DFT results

| crystal | space group | functional | remark | result |
|---|---|---|---|---|
| C16 Zr2Ni | I4/mcm, tetragonal | HSE06+D3 | - | total magnetic moment 0.00 μB/formula unit |
| ErMn2Ge2 | I4/mmm | HSE | other calculations of this phase find no net moment | net moment per formula unit 10.06 μB |
| OsInO4 | P21/c, monoclinic | HSE | doubtful: the run may have ended in a false, metastable or unconverged electronic or spin state; other calculations of this phase find no net moment | total spin moment per formula unit 1.00 μB |
| K2PbO3 | Cmc21 | r²SCAN+rVV10 | - | total magnetic moment 0.00 μB/formula unit |
| U2CoS5 | C2/c, monoclinic | PBEsol+SOC | doubtful | total spin moment 2.42 μB/formula unit |
| Fe5Co6Ga | Immm, orthorhombic | GGA-PBEsol | - | net magnetic moment 23.14 μB per formula unit |
| FeCo2S4 | C2/m, monoclinic | LDA | another spin order may be lower | magnetic moment per formula unit 0.96 μB |
| BaSb2O6 | P-31m, trigonal | r²SCAN | - | magnetic moment per formula unit 0.00 μB |
| ThAs2 | P4/nmm, tetragonal | GGA-PBE | - | net magnetisation 0.00 μB per formula unit |
| Zn2SnGeSb4 | I-4 | HSEsol | - | total magnetic moment 0.00 μB per formula unit |
| Zr2Pd2Au | Cmcm | r²SCAN | - | magnetic moment 0.00 μB/formula unit |
| CrWN2 | R-3m, rhombohedral | r²SCAN | not the ground state | magnetic moment per formula unit 2.94 μB |
| K2Li4O3 | I4/mmm | optB86b-vdW | - | total spin moment per formula unit 0.00 μB |
| La3Mn2Sb3O14 | R-3m, rhombohedral | HSE | the magnetic order is undecided | total magnetic moment 0.00 μB/formula unit |
| A15 V3Ge | Pm-3n, cubic | RPBE | - | total magnetic moment per formula unit 0.00 μB |
| Y2PtTe2 | P-3m1, trigonal | r²SCAN+rVV10 | - | magnetic moment per formula unit 0.00 μB |
| LiCoAs | F-43m, cubic | r²SCAN | - | net moment per formula unit 0.00 μB |
| CoPd2 | Immm, orthorhombic | GGA-PBEsol | - | net magnetisation 2.65 μB per formula unit |
| Li2Mg2O3 | P-3m1 | HSE | - | net magnetic moment 0.00 μB per formula unit |
| Li7Ni8CuBi8 | Fm-3m | r²SCAN+rVV10 | - | magnetic moment per formula unit 0.00 μB |
| LiAlB8 | Cmmm | GGA-PBE | - | total magnetic moment per formula unit 0.00 μB |
| Fe2NiAs | I4/mmm | TM | another spin order may be lower | total spin moment per formula unit 5.54 μB |
| FrNaFe2Cl8 | C2/m, monoclinic | r²SCAN+U+rVV10 | - | net moment 0.00 μB/formula unit |
| AlSi | Cmmm, orthorhombic | r²SCAN | - | total magnetic moment per formula unit 0.00 μB |
| Pb2Cu2Cr2TeS5 | Pm, monoclinic | GGA-PBEsol | another spin order may be lower | net moment 6.0 μB/formula unit |
| InSe | I4/mcm | r²SCAN+rVV10 | - | net moment 0.00 μB/formula unit |
| MgVF6 | R-3, rhombohedral | GGA-PBEsol | another spin order may be lower | net moment per formula unit 1.00 μB |
| YTcRu | Ima2, orthorhombic | r²SCAN | - | total spin moment 0.00 μB per formula unit |
| Gd5Te7 | P-1, triclinic | r²SCAN | the magnetic order is undecided | magnetic moment 0.00 μB per formula unit |
| Sr23GeNb4O32 | Cm, monoclinic | r²SCAN | - | magnetic moment 0.00 μB per formula unit |
| Co8PdGe8Te7 | P1, triclinic | r²SCAN | - | total magnetic moment 0.00 μB per formula unit |
| Ca2Pd4Zn3Al3 | P6/mmm, hexagonal | r²SCAN+rVV10 | - | magnetic moment 0.00 μB per formula unit |